compound & space group & functional & bulk modulus B$_0$ [GPa] \\
\hline
monoclinic Sr-Pt-In compound Sr$_3$PtIn$_3$ & C2/m, monoclinic & r2SCAN & 38 \\